When Sc2GeS5 (C2/m) is calculated with r²SCAN+rVV10, the mass per unit volume is 3.08 g/cm³, the E_compound − E_competing phases is 21 meV atom⁻¹ and the cohesive energy is 5.00 eV/atom. When BiFeSe (Pbca) (temperature: 300 K) is calculated with DFT (r2SCAN), the force from third-order IFCs as % of that from second-order IFCs at classical thermal displacements is 24, the % of heat-carrying phonon scattering from 4ph processes is 5 and the percentage of κ_lat carried by phonon coherences is 4. We ran DFT (PBEsol) on Sr2NiCuP2 (Amm2) (remark: doubtful) and found that its density of electronic states g(E) within roughly 0.4 eV on either side of the Fermi level is 0.402 states/eV per atom. We ran DFT (r2SCAN) on ScNiZn3 (Pm-3m) and found that its modulus of rigidity is 55.8 GPa, its tensile modulus is 143 GPa, its Poisson coefficient is 0.28, its mass per unit volume is 6.71 g/cm³, its bulk modulus (K) is 109 GPa and its universal anisotropic index is 0.91.